DFT results

When LiBe2BO4 (I-42m) is calculated with r²SCAN, the total magnetic moment is 0.00 μB/formula unit.
We ran HISS on HfIrCoAl (F-43m) (remark: other calculations of this phase find no net moment) and found that its total magnetic moment is 1.0 μB/formula unit.